Computed values

At the LAK level, tetragonal rubidium potassium bromide RbKBr2 (P4/mmm, No. 123) shows a unit cell volume of 152.8 Å³ and a number of formula units Z of 1.
According to DFT (r2SCAN), hexagonal intermetallic Zr2Zn2GaSn (P-6m2, No. 187) has a unit cell volume (Z = 1) of 110.2 Å³.